Calculated properties

formula; symmetry; method; remark; result
Cs₂HgSe₂; Pbam, No. 55; r2SCAN+rVV10; -; "unit cell volume (Z = 2) 399.5 Å³; volume per atom 39.95 Å³"
Ge2SnTe2S2; Cm; MS1; -; "unit cell volume 365.8 Å³; number of atoms in the cell 14; volume per atom 26.13 Å³"
rock salt LiCl; Fm3̄m, No. 225; DFT-PBE; -; unit cell volume (8 atoms) 136.5 Å³
LaTaO₄; Cmmm, No. 65; DFT-PBEsol; -; "unit cell volume 175.1 Å³; number of atoms in the cell 12; volume per atom 14.60 Å³"
ordered GaP₀.₅Sb₀.₅; R3m, No. 160; DFT-PBEsol; -; "unit cell volume (hexagonal axes) 290.2 Å³; number of atoms in the cell 12; volume per atom 24.19 Å³"
TiMoC; R-3m; SevenNet-0 (machine-learned potential); -; "unit cell volume (hexagonal axes) 229.9 Å³; number of atoms in the cell 18"
Ge3Si5; Amm2; DFT-PBEsol; -; "unit cell volume 335.2 Å³; number of atoms in the cell 16"
Hf₃TiPd₂; P4mm, No. 99; DFT-r2SCAN; -; "unit cell volume 110.7 Å³; number of formula units Z 1"
La6C2BiSb; Fm-3m; DFT-HSE06; -; unit cell volume (40 atoms) 1123 Å³
Ge₂BiAsTe₅; Cm, No. 8; DFT-PBEsol; -; "unit cell volume 528.7 Å³; number of atoms in the cell 18"
GdCu₃O₆; C2/m, No. 12; DFT-r2SCAN; -; "unit cell volume 262.2 Å³; number of atoms in the cell 20; volume per atom 13.11 Å³"
InGaP₂; P3m1, No. 156; GFN1-xTB (tight binding); -; "unit cell volume 96.46 Å³; number of formula units Z 1"
ordered Zr₀.₅Ti₀.₅PdCuAl; P4̄m2, No. 115; DFT-r2SCAN; -; "unit cell volume 120.3 Å³; number of atoms in the cell 8"
Sr₂Rh₃Zn; R3̄m, No. 166; r2SCAN+SOC; -; "unit cell volume (hexagonal axes) 343.5 Å³; number of atoms in the cell 18"
LiAgF₃; P1̄, No. 2; DFT-r2SCAN; -; "unit cell volume 130.5 Å³; number of formula units Z 2"
Na2PdI6; I4/mmm; DFT-PBEsol; -; "unit cell volume 620.6 Å³; number of formula units Z 2"
Sc4CoNi3Ga8; Cm; SevenNet-l3i5 (machine-learned potential); -; "unit cell volume 501.7 Å³; number of atoms in the cell 32"
Ag4HgGe2S7; Cc; DFT-r2SCAN; -; "unit cell volume 1270 Å³; number of atoms in the cell 56; volume per atom 22.68 Å³"
cubic antiperovskite K₃OI; -; PBEsol+D4; -; unit cell volume (5 atoms) 142.6 Å³
ErOs; Pm3̄m, No. 221; DFT-PBEsol; -; "unit cell volume 36.92 Å³; number of atoms in the cell 2"
La₅Mg₂Ru₃; I2₁3, No. 199; DFT-r2SCAN; -; "unit cell volume (Z = 4) 1020 Å³; volume per atom 25.51 Å³"
chalcopyrite CdGeP2; I-42d; DFT-r2SCAN; -; "unit cell volume 359.3 Å³; number of atoms in the cell 16"
NiVSb₂; P6₃/mmc, No. 194; MACE-MPA-0 (machine-learned potential); -; "unit cell volume 153.2 Å³; number of formula units Z 2"
CrPb₄; Im3̄m, No. 229; DFT-HSE06; not the ground state; "unit cell volume 302.0 Å³; number of formula units Z 2"
Mg₂GaAl₂; P2/m, No. 10; DFT-PBEsol; -; "unit cell volume 92.77 Å³; number of atoms in the cell 5; volume per atom 18.55 Å³"
BaSnHfTiO₆; F4̄3m, No. 216; DFT-r2SCAN; -; "unit cell volume 531.1 Å³; number of formula units Z 4"
PbZnTe2; Pmn21; rev-vdW-DF2; -; "unit cell volume (8 atoms) 268.6 Å³; volume per atom 33.58 Å³"
Sc2PSb; P4/mmm; DFT-r2SCAN; -; "unit cell volume 89.22 Å³; number of formula units Z 1"
Zr₄C₃N; Pm3̄m, No. 221; DFT-r2SCAN; -; unit cell volume (Z = 1) 102.6 Å³
NaPbLaRh₆B₇N₇Te₁₂; P3, No. 143; r2SCAN+rVV10; -; unit cell volume (35 atoms) 707.0 Å³
Sr₂Rh₃CuGa₄; P4̄m2, No. 115; DFT-r2SCAN; -; "unit cell volume (Z = 1) 189.4 Å³; volume per atom 18.94 Å³"
Sc₂FeGa₄Sn₂; I4/mmm, No. 139; MACE-MPA-0 (machine-learned potential); -; "unit cell volume 348.1 Å³; number of formula units Z 2; volume per atom 19.34 Å³"